Computed values

formula & symmetry & method & electron Frohlich coupling & electron polaron binding [meV] & electron polaron mass [m_e] & hole Frohlich coupling & mean longitudinal polar phonon [meV] \\
\hline
silver palladium fluoride Ag2PdF4 & I4/mmm & r2SCAN meta-GGA & 3.16 & 87 & 1.3 & 5.85 & 26 \\